compound  symmetry  experimental value  method  remark  result
BiGaHfO$_5$  C2/c, monoclinic  -  r²SCAN  has imaginary modes  electronic part of the relative permittivity (ε$_{el}$) 4.94; refractive index n 2.22; n$_{max}$ − n$_{min}$ 0.128; sub-gap reflectivity R 0.144; electronic part of the polarisability (α$_{el}$) 14.7 Å³ per formula unit; ω$_{LO}$,max 737 1/cm
orthorhombic lanthanum gallate  -  -  HSE  -  electronic part of the relative permittivity (ε$_{el}$) 4.37; refractive index n 2.09; n$_{max}$ − n$_{min}$ 0.033; sub-gap reflectivity R 0.124; electronic part of the polarisability (α$_{el}$) 7.46 Å³ per formula unit
SrV$_2$O(PO$_4$)$_2$  Pnma, orthorhombic  -  HSE  -  electronic part of the relative permittivity (ε$_{el}$) 3.17; refractive index n 1.78; n$_{max}$ − n$_{min}$ 0.050; sub-gap reflectivity R 0.079; electronic part of the polarisability (α$_{el}$) 17.6 Å³ per formula unit
Al$_5$As$_3$S$_3$  Pmm2, orthorhombic  -  HSE  -  electronic part of the relative permittivity (ε$_{el}$) 5.96; refractive index n 2.44; n$_{max}$ − n$_{min}$ 0.089; sub-gap reflectivity R 0.175; electronic part of the polarisability (α$_{el}$) 37.4 Å³ per formula unit
ordered Mg$_{0.75}$Hg$_{0.25}$Te  P$\bar{4}$3m, cubic  -  r2SCAN0  -  electronic part of the relative permittivity (ε$_{el}$) 5.72; min. optical phonon freq. (Γ point) 36 1/cm; highest zone-centre phonon wavenumber with the longitudinal-optical (LO) correction 289 1/cm
Rb$_2$NaMnF$_6$  I4/mmm, tetragonal  -  HSE06, on the structure from r2SCAN+U  -  electronic part of the relative permittivity (ε$_{el}$) 2.15
MgMn$_5$O$_7$F  R3m, rhombohedral  -  HSE  -  electronic part of the relative permittivity (ε$_{el}$) 4.31; refractive index n 2.08; n$_{max}$ − n$_{min}$ 0.109; sub-gap reflectivity R 0.122; electronic part of the polarisability (α$_{el}$) 20.0 Å³ per formula unit
PbO (lead(II) oxide)  Aem2, orthorhombic  PbO (litharge, P4/nmm): refractive index = 2.665; PbO (phase not stated): size of the birefringence = 0.13  r2SCAN and r2SCAN+rVV10  -  electronic part of the relative permittivity (ε$_{el}$) 6.74; refractive index n 2.60; n$_{max}$ − n$_{min}$ 0.255; sub-gap reflectivity R 0.197; electronic part of the polarisability (α$_{el}$) 5.86 Å³ per formula unit; ω$_{LO}$,max 533 1/cm
In2Sn2O7  Fd-3m  -  HSE  -  electronic part of the relative permittivity (ε$_{el}$) 4.26; refractive index n 2.06; n$_{max}$ − n$_{min}$ 0.000; sub-gap reflectivity R 0.120; electronic part of the polarisability (α$_{el}$) 16.6 Å³ per formula unit
Ag$_2$ZrF$_7$  C2/c, monoclinic  -  r2SCAN and HSE06  -  electronic part of the relative permittivity (ε$_{el}$) 5.51; ε$_0$ − ε$_∞$ 10.0; refractive index n 2.35; n$_{max}$ − n$_{min}$ 1.574; sub-gap reflectivity R 0.162; electronic part of the polarisability (α$_{el}$) 17.2 Å³ per formula unit
Ag$_2$In$_2$SiS$_6$  Cc, monoclinic  -  r²SCAN  -  electronic part of the relative permittivity (ε$_{el}$) 5.85; ε$_0$ − ε$_∞$ 4.05; refractive index n 2.42; n$_{max}$ − n$_{min}$ 0.074; sub-gap reflectivity R 0.172; electronic part of the polarisability (α$_{el}$) 37.5 Å³ per formula unit
InGaTeSe  P3m1, trigonal  -  HSE  -  electronic part of the relative permittivity (ε$_{el}$) 8.37; refractive index n 2.89; n$_{max}$ − n$_{min}$ 0.081; sub-gap reflectivity R 0.236; electronic part of the polarisability (α$_{el}$) 20.3 Å³ per formula unit
SrMg2BiSb  P3m1  -  HSE  -  electronic part of the relative permittivity (ε$_{el}$) 9.42; refractive index n 3.07; n$_{max}$ − n$_{min}$ 0.007; sub-gap reflectivity R 0.258; electronic part of the polarisability (α$_{el}$) 27.1 Å³ per formula unit
Ca$_3$ZnGe$_5$O$_{14}$  P321, trigonal  -  r²SCAN  -  electronic part of the relative permittivity (ε$_{el}$) 3.36; ε$_0$ − ε$_∞$ 15.0; refractive index n 1.83; n$_{max}$ − n$_{min}$ 0.003; sub-gap reflectivity R 0.086; electronic part of the polarisability (α$_{el}$) 29.6 Å³ per formula unit
Ba$_3$OS$_2$  P$\bar{3}$m1, trigonal  -  HSE  -  electronic part of the relative permittivity (ε$_{el}$) 4.24; refractive index n 2.06; n$_{max}$ − n$_{min}$ 0.012; sub-gap reflectivity R 0.120; electronic part of the polarisability (α$_{el}$) 21.0 Å³ per formula unit
FeNbF6  P-1  -  HSE  -  electronic part of the relative permittivity (ε$_{el}$) 2.39; refractive index n 1.55; n$_{max}$ − n$_{min}$ 0.037; sub-gap reflectivity R 0.046; electronic part of the polarisability (α$_{el}$) 8.62 Å³ per formula unit
K(NH$_3$)$_2$NH$_2$  C222$_1$, orthorhombic  -  r2SCAN and r2SCAN+rVV10  -  electronic part of the relative permittivity (ε$_{el}$) 2.49; ε$_0$ − ε$_∞$ 3.50; refractive index n 1.58; n$_{max}$ − n$_{min}$ 0.121; sub-gap reflectivity R 0.050; electronic part of the polarisability (α$_{el}$) 8.44 Å³ per formula unit
Ag(AsF$_6$)F  Pnma, orthorhombic  -  r2SCAN and HSE06  has imaginary modes  electronic part of the relative permittivity (ε$_{el}$) 2.46; ε$_0$ − ε$_∞$ 2.28; refractive index n 1.57; n$_{max}$ − n$_{min}$ 0.381; sub-gap reflectivity R 0.049; electronic part of the polarisability (α$_{el}$) 10.3 Å³ per formula unit
Al$_3$O$_3$(PO$_4$)  R3m, rhombohedral  -  HSE  -  electronic part of the relative permittivity (ε$_{el}$) 2.74; refractive index n 1.65; n$_{max}$ − n$_{min}$ 0.009; sub-gap reflectivity R 0.061; electronic part of the polarisability (α$_{el}$) 9.75 Å³ per formula unit
Li3TaO4  P2/c  -  HSE  -  electronic part of the relative permittivity (ε$_{el}$) 3.45; refractive index n 1.86; n$_{max}$ − n$_{min}$ 0.041; sub-gap reflectivity R 0.090; electronic part of the polarisability (α$_{el}$) 7.98 Å³ per formula unit
CuAu-I ordered InGaAs$_2$  P$\bar{4}$m2, tetragonal  -  r2SCAN and r2SCAN+rVV10  -  electronic part of the relative permittivity (ε$_{el}$) 12.6; ε$_0$ − ε$_∞$ 2.53; refractive index n 3.55; n$_{max}$ − n$_{min}$ 0.038; sub-gap reflectivity R 0.314; electronic part of the polarisability (α$_{el}$) 19.1 Å³ per formula unit
Sr$_2$Bi$_2$O$_5$  Pnma, orthorhombic  -  r²SCAN  -  electronic part of the relative permittivity (ε$_{el}$) 4.13; ε$_0$ − ε$_∞$ 5.26; refractive index n 2.03; n$_{max}$ − n$_{min}$ 0.166; sub-gap reflectivity R 0.116; electronic part of the polarisability (α$_{el}$) 20.8 Å³ per formula unit
Dy$_2$O$_2$(CN$_2$)  P$\bar{3}$m1, trigonal  -  HSE  -  electronic part of the relative permittivity (ε$_{el}$) 3.69; refractive index n 1.92; n$_{max}$ − n$_{min}$ 0.289; sub-gap reflectivity R 0.099; electronic part of the polarisability (α$_{el}$) 10.9 Å³ per formula unit
AgAsF$_6$ (silver hexafluoroarsenate)  R$\bar{3}$, rhombohedral  -  r²SCAN  -  electronic part of the relative permittivity (ε$_{el}$) 2.23; ε$_0$ − ε$_∞$ 2.62; refractive index n 1.49; n$_{max}$ − n$_{min}$ 0.016; sub-gap reflectivity R 0.039; electronic part of the polarisability (α$_{el}$) 7.77 Å³ per formula unit
As2Se2S  R-3m  As2Se2S (amorphous): refractive index = 2.7 (at 1550 nm)  HSE  -  electronic part of the relative permittivity (ε$_{el}$) 21.6; refractive index n 4.65; n$_{max}$ − n$_{min}$ 1.755; sub-gap reflectivity R 0.417; electronic part of the polarisability (α$_{el}$) 23.1 Å³ per formula unit
Ca$_{10}$(PO$_4$)$_6$Se  P$\bar{3}$, trigonal  -  HSE  -  electronic part of the relative permittivity (ε$_{el}$) 2.88; refractive index n 1.70; n$_{max}$ − n$_{min}$ 0.006; sub-gap reflectivity R 0.067; electronic part of the polarisability (α$_{el}$) 49.0 Å³ per formula unit
Li$_5$ReO$_6$  C2/m, monoclinic  -  r²SCAN  -  electronic part of the relative permittivity (ε$_{el}$) 4.13; ε$_0$ − ε$_∞$ 16.2; refractive index n 2.03; n$_{max}$ − n$_{min}$ 0.072; sub-gap reflectivity R 0.116; electronic part of the polarisability (α$_{el}$) 12.5 Å³ per formula unit
orthorhombic SrSnO3  Pnma  -  r²SCAN  -  electronic part of the relative permittivity (ε$_{el}$) 3.99; ε$_0$ − ε$_∞$ 11.9; refractive index n 2.00; n$_{max}$ − n$_{min}$ 0.008; sub-gap reflectivity R 0.111; electronic part of the polarisability (α$_{el}$) 7.89 Å³ per formula unit
GaAlO3  R32  -  r²SCAN  -  electronic part of the relative permittivity (ε$_{el}$) 3.50; ε$_0$ − ε$_∞$ 8.63; refractive index n 1.87; n$_{max}$ − n$_{min}$ 0.023; sub-gap reflectivity R 0.092; electronic part of the polarisability (α$_{el}$) 4.92 Å³ per formula unit
double perovskite strontium aluminum niobate  -  -  HSE06+D3  -  electronic part of the relative permittivity (ε$_{el}$) 4.03
Y$_3$O$_2$F$_5$  Pnma, orthorhombic  -  HSE  -  electronic part of the relative permittivity (ε$_{el}$) 2.80; refractive index n 1.67; n$_{max}$ − n$_{min}$ 0.047; sub-gap reflectivity R 0.063; electronic part of the polarisability (α$_{el}$) 11.6 Å³ per formula unit
Ba$_3$Fe$_2$RhO$_9$  P$\bar{3}$m1, trigonal  -  r2SCAN+U and HSE06  -  electronic part of the relative permittivity (ε$_{el}$) 7.59; ε$_0$ − ε$_∞$ 42.4; refractive index n 2.75; n$_{max}$ − n$_{min}$ 0.094; sub-gap reflectivity R 0.218; electronic part of the polarisability (α$_{el}$) 32.1 Å³ per formula unit